## C$_5$H$_{11}$NO$_5$S (space group #2)
r²SCAN+rVV10 results
nearest-neighbour bond length d(H–O): 0.97 Å
nearest-neighbour bond length d(H–N): 1.03 Å
nearest-neighbour bond length d(C–H): 1.09 Å
nearest-neighbour bond length d(C–O): 1.41 Å
nearest-neighbour bond length d(O–S): 1.43 Å

## AuCl$_6$HgK$_2$ (space group #12)
r²SCAN+rVV10 results
nearest-neighbour bond length d(Hg–Cl): 2.35 Å
nearest-neighbour bond length d(Au–Cl): 2.43 Å
nearest-neighbour bond length d(K–Cl): 3.14 Å

## Bi$_2$La$_3$Rh$_4$Sb$_2$ (space group #164)
DFT-r2SCAN results
nearest-neighbour bond length d(Rh–Sb): 2.71 Å
nearest-neighbour bond length d(Rh–Bi): 2.76 Å
nearest-neighbour bond length d(La–Rh): 3.02 Å

## NaRbS$_4$W (space group #11)
r²SCAN+rVV10 results
nearest-neighbour bond length d(W–S): 2.18 Å
nearest-neighbour bond length d(Na–S): 2.89 Å
nearest-neighbour bond length d(Rb–S): 3.28 Å

## OPPuSi (space group #26)
DFT-r2SCAN results
nearest-neighbour bond length d(Si–O): 1.80 Å
nearest-neighbour bond length d(Si–P): 2.40 Å
nearest-neighbour bond length d(Pu–O): 2.58 Å

## AgBr$_6$Rb$_3$Tl$_2$ (space group #12)
r²SCAN+rVV10 results
nearest-neighbour bond length d(Ag–Br): 2.97 Å
nearest-neighbour bond length d(Tl–Br): 3.27 Å
nearest-neighbour bond length d(Rb–Br): 3.32 Å

## S$_8$Sb$_3$Ti (space group #166)
r²SCAN+rVV10 results
nearest-neighbour bond length d(Ti–S): 2.45 Å
nearest-neighbour bond length d(Sb–S): 2.60 Å

## K2Mn(PO4)2 (space group P-3)
r²SCAN+U results
nearest-neighbour bond length d(P–O): 1.52 Å
nearest-neighbour bond length d(Mn–O): 1.89 Å
nearest-neighbour bond length d(K–O): 2.68 Å

## CaHgO$_8$S$_2$ (space group #164)
DFT-r2SCAN results
nearest-neighbour bond length d(S–O): 1.46 Å
nearest-neighbour bond length d(Hg–O): 2.34 Å
nearest-neighbour bond length d(Ca–O): 2.47 Å

## Ga$_3$PtY$_2$ (space group #8)
DFT-r2SCAN results
nearest-neighbour bond length d(Pt–Ga): 2.54 Å
shortest Ga–Ga bond length: 2.59 Å
nearest-neighbour bond length d(Y–Pt): 3.00 Å
nearest-neighbour bond length d(Y–Ga): 3.02 Å

## Y3Pd12Sn (space group P4/mmm)
DFT-r2SCAN results
shortest Pd–Pd bond length: 2.80 Å
nearest-neighbour bond length d(Pd–Sn): 2.80 Å
nearest-neighbour bond length d(Y–Pd): 2.89 Å

## KS$_3$Te (space group #2)
r²SCAN+rVV10 results
shortest S–S bond length: 2.10 Å
nearest-neighbour bond length d(Te–S): 2.32 Å
nearest-neighbour bond length d(K–S): 3.14 Å

## C$_{17}$H$_{18}$O$_5$ (space group #5)
r²SCAN+rVV10 results
nearest-neighbour bond length d(C–H): 1.08 Å
nearest-neighbour bond length d(C–O): 1.21 Å
shortest C–C bond length: 1.36 Å

## VCoGa (space group P-62m)
DFT-r2SCAN results
nearest-neighbour bond length d(Co–Ga): 2.44 Å
nearest-neighbour bond length d(V–Co): 2.53 Å

## AgBi$_2$Cs$_5$ (space group #166)
r²SCAN+rVV10 results
nearest-neighbour bond length d(Ag–Bi): 2.74 Å
nearest-neighbour bond length d(Cs–Ag): 3.85 Å
nearest-neighbour bond length d(Cs–Bi): 3.85 Å
shortest Cs–Cs bond length: 4.05 Å

## Rb3Hg2MnCl9 (space group P-3m1)
r²SCAN+U+rVV10 results
nearest-neighbour bond length d(Mn–Cl): 2.50 Å
nearest-neighbour bond length d(Hg–Cl): 2.62 Å
nearest-neighbour bond length d(Rb–Cl): 3.65 Å

## BiInO$_6$Te (space group #163)
DFT-r2SCAN results
nearest-neighbour bond length d(Te–O): 1.94 Å
nearest-neighbour bond length d(In–O): 2.16 Å
nearest-neighbour bond length d(Bi–O): 2.39 Å

## B33 HfPt
DFT-r2SCAN results
nearest-neighbour bond length d(Hf–Pt): 2.74 Å

## BaBiSn (space group #71)
r²SCAN+rVV10 results
shortest Sn–Sn bond length: 2.86 Å
nearest-neighbour bond length d(Sn–Bi): 3.03 Å
nearest-neighbour bond length d(Ba–Bi): 3.80 Å

## C22H20F4I2N4O2 (space group P-1)
r²SCAN+rVV10 results
nearest-neighbour bond length d(H–N): 1.02 Å
nearest-neighbour bond length d(C–H): 1.08 Å
nearest-neighbour bond length d(C–O): 1.24 Å
nearest-neighbour bond length d(C–N): 1.33 Å
nearest-neighbour bond length d(C–F): 1.34 Å
shortest C–C bond length: 1.39 Å

## P$_6$Pr$_2$Sr$_3$U (space group #12)
r²SCAN+rVV10 results
nearest-neighbour bond length d(U–P): 2.70 Å
nearest-neighbour bond length d(Pr–P): 2.95 Å
nearest-neighbour bond length d(Sr–P): 3.04 Å

## FeMoO4Cl (space group P4/nmm)
r²SCAN+U+rVV10 results
nearest-neighbour bond length d(Mo–O): 1.76 Å
nearest-neighbour bond length d(Fe–O): 1.96 Å
nearest-neighbour bond length d(Fe–Cl): 2.28 Å

## C$_{12}$H$_{13}$ClN$_2$OS (space group #2)
r²SCAN+rVV10 results
nearest-neighbour bond length d(H–N): 1.03 Å
nearest-neighbour bond length d(C–H): 1.08 Å
nearest-neighbour bond length d(C–O): 1.22 Å
nearest-neighbour bond length d(C–N): 1.32 Å
shortest C–C bond length: 1.39 Å
nearest-neighbour bond length d(C–S): 1.68 Å

## Br$_6$Cs$_2$KV (space group #225)
r²SCAN+U+rVV10 results
nearest-neighbour bond length d(V–Br): 2.54 Å
nearest-neighbour bond length d(K–Br): 3.05 Å
nearest-neighbour bond length d(Cs–Br): 3.97 Å